Simulation summary

| compound | symmetry | case | functional | remark | result |
|---|---|---|---|---|---|
| Fe3Pd13 | Amm2 | - | DFT-r2SCAN | - | largest atomic magnetic moment 3.56 Bohr magnetons; magnetic polarization J 0.72 T; unsigned degree of spin polarisation at EF 61 %; energetic preference for ferromagnetism over the lowest-lying alternative ordering 58 meV per magnetic atom |
| AlGa3N3As | Cm | using the AlGa3N3P cell parameters | DFT-r2SCAN | - | lowest optical phonon frequency at Γ (imaginary shown as negative) 79.48 cm⁻¹ |
| Mg8Ga3Ge2 | Cmmm | - | DFT-r2SCAN | metallic, and in good metals electrons carry most of the heat | B/G ratio 1.56; longitudinal speed of sound 5.32 km s⁻¹; vt 3.13 km s⁻¹; Debye-averaged speed of sound 3.47 km s⁻¹; Debye characteristic temperature 375 K; minimum lattice thermal conductivity 0.85 W/mK |
| 4H-carborundum | - | As(Si)-F(C) associate | DFT-r2SCAN | at or just beyond a band edge in HSE06 | (2+/3+) level relative to the valence band maximum -0.44 eV; (1−/0) level relative to the valence band maximum 2.75 eV |
| a-Ti0.3Ga0.29Ge0.21Si0.2O1.855 | - | - | r2SCAN+rVV10 | a learned potential made the glass; this method failed its lab check; its conductivities tend to be low | AF thermal conductivity at 300 K 0.766 W/mK; α(300 K) 0.354 mm²/s |
| Ti6IrN | P-1 | - | DFT-r2SCAN | - | elastic modulus c24 -18.9 GPa; elastic modulus c25 12.4 GPa; elastic modulus c26 -5.5 GPa; elastic modulus c34 6.5 GPa; elastic modulus c35 11.0 GPa; elastic modulus c36 12.2 GPa |
| Sr2CaSnTeSe3 | Pm | - | DFT-HSE06 | - | calculated bandgap energy 2.35 eV |
| Si(111) with a ZrSi overlayer, with segregated Al | - | - | DFT-r2SCAN | - | interfacial energy 0.87 J/m2 |
| ZrSiTe contact to single-layer phosphorene | - | - | r2SCAN+rVV10 with HSE06 band edges | this method failed a lab check: a barrier's change between two contacts, against spectra | Schottky barrier height for electrons 0.971 eV; Schottky barrier height for holes 0.546 eV |
| In5NP4 | R3m | under uniaxial strain of -1.5% in the [0001] direction | DFT-r2SCAN | - | average lateral strain 0.387 % |
| Cs2BaCd2O4 (010) | C2/m | film 7.9 angstroms in thickness | DFT-HSE06 | - | mean NN distance 2.296 angstrom; film thickness (nucleus to nucleus) 6.389 angstrom; separation of the closest pair of atoms 2.007 angstrom |
| Y2Rh2Zn (100) | Immm | film 10.2 angstroms in thickness | r2SCAN+D3(BJ) | doubtful | electronic density of states near the Fermi level (within about 0.2 eV) 0.514 states/eV per atom |
| V12Rh3Pt | Pmmm | - | DFT-r2SCAN | - | bandwidth of hyperbolic dispersion 0.00 eV; average interband ε₂ between 800 and 2500 nm 68 |
| ordered BaIrSn0.5Si0.5 | P4mm | - | r2SCAN+rVV10 | - | G-modulus 22.2 GPa; E 54.2 GPa; Poisson's ratio (μ) 0.22; density ρ 7.61 g/cm³; B 22.9 GPa; elastic anisotropy index Aᵁ 4.8 |
| Ba2P3 | P21/c | - | r2SCAN+rVV10 | - | distance to the convex hull 34 meV/atom; atomisation energy per atom 4.12 eV atom⁻¹; density ρ 4.34 g/cm³ |
| C4H14MnN8O6 | P-1 | - | r2SCAN+rVV10 | - | B0 24 GPa |
| Gd7LuO12 | I212121 | - | DFT-HSE06 | - | calculated direct band gap 5.22 eV |
| K2BaCdBi2 | Pmc21 | - | r2SCAN+rVV10 | - | mean Bader charge on potassium atoms 0.72 e; mean Bader charge on barium atoms 1.25 e; mean Bader charge on cadmium atoms 0.06 e; mean Bader charge on bismuth atoms -1.38 e |
| Li13Cd3 | Amm2 | - | DFT-r2SCAN | - | lightness in the CIE L*a*b* color space 90; a* coordinate in CIELAB color space 2; colour coordinate b* 5; C* value in CIELAB color space 6 |
| Ga2GeSe | I-42d | - | r2SCAN+rVV10 | - | B0 62 GPa |
| Y3SbTe2 | Immm | - | r2SCAN+rVV10 | - | bandwidth of hyperbolic dispersion 0.00 eV; average interband ε₂ between 800 and 2500 nm 3.4 |
| Ni3PdAu4Bi8 | P-3m1 | - | PET-OMat-S (machine-learned potential) | - | formation energy per atom -0.09 eV atom⁻¹ |
| NbNi2Te2Se | P21/m | - | r2SCAN+D3(BJ) | - | lattice parameter along the a axis 7.429 angstrom; length of lattice vector b 3.565 angstrom; lattice parameter c 9.999 angstrom; density ρ 7.089 g/cm³; mean NN distance 2.481 angstrom; interaxial angle β in the conventional cell 105.6 deg |
| MgRhGa2 | P21/c | - | DFT-r2SCAN | - | electronic density of states at the Fermi level N(EF) 0.23 per eV per atom |